Computed values

In the lab, Na2O2 (P-62m) shows a formation enthalpy of -513.2 kJ/mol (hexagonal, 298 K). Calculations on Na2O2 [P-62m] with GGA-PBE yield an energy of formation of -1.05 eV/atom.
With r²SCAN, we obtain for the (1 0 -1) Ba2BiIrO6 surface [R-3] a surface energy of 0.69 J/m2.
Calculations on Ca4Ni2Zn3 [C2/m] with r²SCAN yield an elastic constant (C11) of 58.6 GPa, an elastic constant (C12) of 38.7 GPa, an elastic constant (C13) of 23.2 GPa, an elastic constant (C22) of 78.7 GPa, an elastic constant (C23) of 25.0 GPa and an elastic constant (C33) of 62.1 GPa.
Calculations on positive charge carriers (holes) in ordered Sr0.5Ca1.5Ge [Pmc21] with r²SCAN + spin-orbit coupling (remark: The undoped crystal's own electrons and holes change the coefficient by 10 μV/K or more up to 10¹⁸ per cm³ at 600 K and up to 10¹⁹ at 900 K, and the second set's often at heavier doping and lower temperature too. Those values, of which some even have their sign reversed, hang on the gap, and on giving electrons and holes the same relaxation time. r2SCAN usually makes a gap too narrow. HSE06 gives these bands a gap of 0.81 eV) yield a Seebeck coefficient at 600 K (doping 1e+18 per cm³) of 596 μV/K, a Seebeck coefficient at 600 K (doping 1e+19 per cm³) of 417 μV/K, a Seebeck coefficient at 600 K (doping 1e+20 per cm³) of 230 μV/K and a Seebeck coefficient at 600 K (doping 1e+21 per cm³) of 91 μV/K.
Calculations on the (1 0 -4) ReO2F3 surface [P21/c] (outermost layer O0.5F0.5 (out of ReO2F2), subsurface Re0.5O0.5F0.5 (out of ReO2F2), a half layer of F, a half layer of F, Re0.5O1.5F1.5 (out of ReO2F2), ReO1.5F1.5 (out of ReO2F2) and F) with r²SCAN+rVV10 yield a calculated gap at face of 4.10 eV.
Calculations on Fe3Al [R-3m] with r²SCAN yield a permittivity at 633 nm (ε1) of -7.1 and a permittivity at 633 nm (ε2) of 21.
Calculations on the (10-11) Y5Ge3 surface [P63/mcm] (outermost layer Ge, subsurface Y) with r²SCAN yield a work function of 3.16 eV.
Calculations on hexagonal Na3Sb with r²SCAN and r²SCAN+rVV10 yield a highest polar longitudinal frequency of 209 cm-1.
With r²SCAN, we obtain for Ag2CuRhO4 [P2/m] a bulk modulus of 155 GPa.
With r²SCAN, we obtain for CaNiIn4 [Cmcm] a width of hyperbolic range of 0.00 eV and a mean interband ε2 from 800 to 2500 nm of 43.
With r²SCAN+U, we obtain for Fe3Am(BO3)4 [C2] a sizes of spin moments (with spin-orbit coupling, Fe) of 4.01 μB and a sizes of spin moments (with spin-orbit coupling, Am) of 5.25 μB.
With r²SCAN+rVV10, we obtain for a film of Fm-3m Ni(100) on Fd-3m LaRh2(100) a work of separation of 3.58 J/m², a shortest distance across of 2.45 Å and a contact potential of 1.16 eV.
Calculations on Y2O2(CO3) [Cmcm] with r²SCAN shifted to the HSE06 gap yield a refractive index at long wavelengths of 1.83, an electronic permittivity of 3.34, a refractive index at 589 nm of 1.85, a birefringence at long wavelengths of 0.095, a birefringence at 589 nm of 0.100 and a Abbe number of 54.
With HSE, we obtain for MnGe3O8 [Immm] a calculated band gap of 2.50 eV.
With r²SCAN, we obtain for Y2Ir3CuAl4 [P-4m2] a bulk modulus of 136 GPa.
Calculations on NiAlAsSe [P-3m1] with r²SCAN+rVV10 yield a density of 4.91 g/cm³, an energy above competing phases of 136 meV/atom, a cohesive energy of 4.12 eV/atom and a states at Fermi level of 0.25 per eV per atom.
With r²SCAN with HSE06 band edges, we obtain for a native S interstitial in InPS4 [I-4] a zero phonon line (hole capture at charge -2) of 2.60 eV, a relaxation energy (hole capture at charge -2) of 0.94 eV, an emission peak if radiative (hole capture at charge -2) of 1.66 eV and an emission width at 300 K (hole capture at charge -2) of 0.53 eV.
Calculations on TaNbAs2P2 [Cm] with SOGGA yield a calculated band gap of 0.00 eV.
Calculations on Y2FeRu3 [R-3m] with r²SCAN yield a unscreened plasma energy of free electrons of 3.70 eV, a least unscreened plasma energy over polarisations of 3.10 eV, a lowest plasmon of 9.71 eV, a plasmonic quality −ε1/ε2 at 633 nm of 0.34, a sunlight absorbed by an opaque piece of 34 % and a daylight through a 10 nm film of 16 %.
With r²SCAN+rVV10 with HSE06 band edges, we obtain for a H interstitial defect in Cu2HgGeTe2Se2 [C2] a transition level above valence band (+1/0) of 0.42 eV and a transition level below conduction band (+1/0) of 0.00 eV.
With HSE, we obtain for ordered Cs1.5K1.5Bi [P3m1] (lattice parameters set to Cs3Rb3Bi2 values) a calculated band gap of 0.32 eV.
Calculations on SrCa6Mg2 [C2/m] with r²SCAN yield an elastic constant (C11) of 30.6 GPa, an elastic constant (C12) of 14.7 GPa, an elastic constant (C13) of 11.9 GPa, an elastic constant (C22) of 29.2 GPa, an elastic constant (C23) of 15.7 GPa and an elastic constant (C33) of 31.7 GPa.
Calculations on Cs2LiCmCl6 [Fm-3m] with r²SCAN+rVV10 yield a nearest neighbours (Li–Cl) of 2.56 Å, a nearest neighbours (Cm–Cl) of 2.69 Å and a nearest neighbours (Cs–Cl) of 3.71 Å.
Calculations on the (1 0 0) Cu9Al27As18Se17S surface [Pmm2] with r²SCAN (remark: may be polar) yield a surface energy of 0.73 J/m2.
With r²SCAN+rVV10, we obtain for Ca2ZnSb2 [P21/c] a hole mass (along c) of 0.27 m_e, a hole mass (along b) of 0.39 m_e and a hole mass (along a) of 0.47 m_e.
With r²SCAN + spin-orbit coupling, we obtain for electrons as charge carriers in SnWO4 [Pnna] a Seebeck coefficient at 300 K (doping 1e+18 per cm³) of -614 μV/K, a Seebeck coefficient at 300 K (doping 1e+19 per cm³) of -415 μV/K, a Seebeck coefficient at 300 K (doping 1e+20 per cm³) of -220 μV/K and a Seebeck coefficient at 300 K (doping 1e+21 per cm³) of -64 μV/K.
Calculations on LuAuSi [P63/mmc] with GGA-PBEsol yield an energy of formation of -0.79 eV/atom.
Calculations on Zr2AtCl5 [Amm2] with r²SCAN+rVV10 yield an energy above hull of 18 meV/atom, a density of 3.97 g/cm³ and a formation energy with spin-orbit coupling of -1.862 eV/atom.
With HSE, we obtain for CaB2C6 [Fmm2] a calculated band gap of 1.04 eV.
Calculations on Si substituting for N in C14H10N6S4Zn [P21212] (4c site at fractional coordinates (0.17, 0.29, 0.94), chemical potentials from the compound's predicted decomposition products) with r²SCAN+rVV10 with HSE06 band edges (remark: further charges may be stable) yield a formation energy with Fermi level at valence band top (charge +1) of 3.12 eV.
Calculations on Zr4CoNiAs2 [Pm] with r²SCAN yield a field gradient Vzz (Co) of -2.47 ×10²¹ V/m², a field gradient's asymmetry (Co) of 0.82, a quadrupole coupling size (Co) of 25.1 MHz, a highest NQR line (Co) of 5.00 MHz, a field gradient Vzz (Ni) of -2.66 ×10²¹ V/m² and a field gradient's asymmetry (Ni) of 0.99.
With r²SCAN shifted to the HSE06 gap, we obtain for In2WO6 [P42/mnm] a refractive index at long wavelengths of 2.18, an electronic permittivity of 4.74, a refractive index at 589 nm of 2.26, a birefringence at long wavelengths of 0.104, a birefringence at 589 nm of 0.107 and a Abbe number of 20.